DFT results

Compound & Symmetry & Case & Theory & Remark & Result \\
\hline
HfZrO4 & Pc & Y on Zr's site next to a vacancy of O, an ordered alloy & DFT (r2SCAN) & - & (2+/1+) level relative to the valence band maximum -0.15 eV; (1+/0) level relative to the valence band maximum 3.06 eV; (0/1−) level relative to the valence band maximum 3.64 eV; (1−/3−) level relative to the valence band maximum 4.46 eV \\
α-aluminium oxide & R$\bar{3}$c & Mg substituting for Al neighboring Cu at an interstitial site (Mg$_{Al}$–Cu$_{i}$) & DFT (r2SCAN) & the host may rearrange around Mg_Al–Cu_i(-2); Mg_Al–Cu_i can rearrange into a lower defect & (0/2−) level relative to the valence band maximum 6.75 eV \\
La4N2Se3 & C2/c & interstitial N & r2SCAN+rVV10 with HSE06 band edges & further charges may be stable & (3+/1+) level relative to the valence band maximum 0.81 eV; (3+/1+) level's depth below the conduction band minimum 1.57 eV; (1+/0) level relative to the valence band maximum 1.32 eV; (1+/0) level's depth below the conduction band minimum 1.06 eV; (0/1−) level relative to the valence band maximum 1.39 eV; (0/1−) level's depth below the conduction band minimum 0.99 eV \\
ordered AgGaSe$_{0.5}$S$_{1.5}$ & C2 & N substituting for S (N$_{S}$), site multiplicity 2, Wyckoff letter b, coordinates 0, 0.27, 0.5 & hybrid DFT (HSE06) & - & (0/1−) level relative to the valence band maximum 0.43 eV; (0/1−) level's depth below the conduction band minimum 1.60 eV \\
diamond cubic Si & Fd-3m & B on Si's site next to interstitial Cr & hybrid DFT (HSE06) & - & (1+/0) level relative to the valence band maximum 0.08 eV; (1+/0) level's depth below the conduction band minimum 1.06 eV \\
Ga2SiSe & I-42d & Si on Se's site & r2SCAN with HSE06 band edges & - & (0/1−) level relative to the valence band maximum 0.23 eV; (0/1−) level's depth below the conduction band minimum 1.53 eV; (1−/2−) level relative to the valence band maximum 0.53 eV; (1−/2−) level's depth below the conduction band minimum 1.22 eV \\
HfSiO$_{4}$ (hafnium orthosilicate) & I4$_{1}$/amd & antisite Hf on the Si sublattice (Hf$_{Si}$) & DD-RSH-CAM & - & (0/2−) level relative to the valence band maximum 7.76 eV; (0/2−) level's depth below the conduction band minimum 1.19 eV; (2−/4−) level relative to the valence band maximum 8.32 eV; (2−/4−) level's depth below the conduction band minimum 0.63 eV \\
CdAg$_{2}$SiTe$_{2}$Se$_{2}$ & C2 & N substituting for Te (N$_{Te}$) & DD-RSH-CAM & - & (0/1−) level relative to the valence band maximum 0.07 eV; (0/1−) level's depth below the conduction band minimum 1.53 eV \\
yttrium magnesium aluminum selenide YMgAlSe$_{4}$ & Imma & H at an interstitial site (H$_{i}$) & r2SCAN+rVV10 with HSE06 band edges & - & (1+/1−) level relative to the valence band maximum 1.26 eV; (1+/1−) level's depth below the conduction band minimum 0.14 eV \\
strontium zinc phosphide Sr$_{2}$ZnP$_{2}$ & Ibam & Li substituting for Zn (Li$_{Zn}$) & r2SCAN+rVV10 with HSE06 band edges & - & (0/1−) level relative to the valence band maximum 0.02 eV; (0/1−) level's depth below the conduction band minimum 1.38 eV \\
CdZn4Se5 & R3m & Se on Zn's site, site 3a at 0 0 0.8 & r2SCAN with HSE06 band edges & further charges may be stable & (1+/0) level relative to the valence band maximum 0.32 eV; (1+/0) level's depth below the conduction band minimum 1.58 eV; (0/2−) level relative to the valence band maximum 1.57 eV; (0/2−) level's depth below the conduction band minimum 0.33 eV \\
Y$_{4}$GeO$_{8}$ & Pnma & Y interstitial (Y$_{i}$) & hybrid DFT (HSE06) & - & (3+/1+) level relative to the valence band maximum 2.61 eV; (3+/1+) level's depth below the conduction band minimum 2.40 eV \\